Within learned potential, on a structure that it relaxed and DFT didn't, the (0001) BiNi4O8 surface (R-3m) (slab: large) is found to have a machine-learning force field (MLFF) adsorption energy ΔE_ads of H at a geometry relaxed only with the MLFF of -1.56 eV, a machine-learning force field (MLFF) adsorption energy ΔE_ads of O at a geometry relaxed only with the MLFF of 3.21 eV and a MLIP-predicted adsorption energy difference (H minus O) at the MLIP-optimized geometry without DFT reoptimization of -4.77 eV.